{"formula": "lead cadmium sulfide Pb6CdS7", "sg": "I4/mmm, no. 139", "xc": "PET-OMat-S (machine-learned potential)", "volume of the unit cell [Å³]": 739.5, "number of formula units Z": 2, "volume per atom [Å³]": 26.41}
{"formula": "Zr-Mg-Al compound Zr2MgAl", "sg": "Pmmm, no. 47", "xc": "PBEsol", "unit cell volume (4 atoms) [Å³]": 79.84, "volume per atom [Å³]": 19.96}
{"formula": "lithium lead iodide LiPbI3", "sg": "Cmc2_1, no. 36", "xc": "HSE06+D3", "unit cell volume (20 atoms) [Å³]": 749.6}
{"formula": "Ti-Fe-Zn compound TiFe2Zn", "sg": "P4/mmm, no. 123", "xc": "r2SCAN", "remark": "doubtful", "unit cell volume (4 atoms) [Å³]": 52.67}